Formula; Symmetry; Theory; Result
monoclinic CsAuTeSe2; C2/c; PBEsol+D3(BJ); unit cell volume (Z = 4) 585.7 Å³
Rb2CrCl4; P21/c; r2SCAN+U+rVV10; "unit cell volume (14 atoms) 415.0 Å³; volume per atom 29.64 Å³"
tetragonal CaPd2SiP; I4mm; PET-OMat-S (machine-learned potential); cell volume (10 atoms) 172.9 Å³
monoclinic InSBr (indium sulfide bromide); C2/m; r2SCAN+D3(BJ); "cell volume 344.4 Å³; number of atoms in the cell 12"
trigonal gallium aluminum antimonide GaAlSb2; P3m1; PBE+D3(BJ); "conventional cell volume 115.6 Å³; number of formula units Z 1"
β-sodium disulfide; P63/mmc; rVV10; "unit-cell volume 175.2 Å³; number of atoms in the cell 8"
monoclinic Mg4Cd3Hg3S2Se8; Pm; PET-MAD-S 1.6 (machine-learned potential); "volume of the unit cell 546.6 Å³; number of formula units Z 1"
CdMg7S6Se2; P3m1; PET-MAD-S 1.6 (machine-learned potential); "volume of the unit cell 382.8 Å³; number of formula units Z 1"
L12 Ni3Pt; Pm-3m; r2SCAN+rVV10; "cell volume 47.01 Å³; number of formula units Z 1"
delafossite copper gallium oxide; R-3m; PBEsol+U; "volume of the conventional unit cell (hexagonal axes, Z = 3) 132.6 Å³; volume per atom 11.05 Å³"
Al7P2As3N2; R3m; DFT-r2SCAN; "cell volume (hexagonal axes) 771.0 Å³; number of atoms in the cell 42; volume per atom 18.36 Å³"
orthorhombic platinum tin sulfide PtSnS; Pca21; DFT-r2SCAN; unit-cell volume (12 atoms) 233.9 Å³
hexagonal yttrium palladium arsenide YPdAs; P-62m; DFT-PBE; "cell volume V 175.8 Å³; number of formula units Z 3; volume per atom 19.53 Å³"
Lu2CS; P63/mmc; DFT-r2SCAN; "unit-cell volume 139.8 Å³; number of formula units Z 2"
Mg2TaVO6; R3; r2SCAN+U; "volume of the unit cell (hexagonal axes) 317.4 Å³; number of formula units Z 3"
Al2In2GaAs2Sb3; Pm; DFT-PBEsol; "unit cell volume 572.3 Å³; number of formula units Z 2; volume per atom 28.62 Å³"